Calculated properties

Calculations on tetragonal Be8Ni4Sc in I4/mmm (compare: mixture) with LDA against the same mixture yield a ΔE_LDA vs. competing-phase mixture of 40 meV atom⁻¹.